Computed values

crystal  symmetry  system  functional  Seebeck coefficient α with DOS-proportional scattering at an n-type carrier density of 10²⁰ cm⁻³ and 300 K [μV K⁻¹]  Seebeck coefficient α at room temperature for 10²⁰ cm⁻³ hole doping with relaxation time τ ∝ 1/DOS [μV K⁻¹]
Cd₂ScLaLi₂Sb₄  No. 164  temperature: 300, bands: hse06, doping: 20  Boltzmann transport with scattering in proportion to the density of states (r²SCAN's bands fitted to HSE06's, with spin-orbit coupling)  -85  26
La₅Ge₃N  No. 193  temperature: 300, bands: hse06, doping: 20  Boltzmann transport with scattering in proportion to the density of states (r²SCAN's bands fitted to HSE06's, with spin-orbit coupling)  -2  57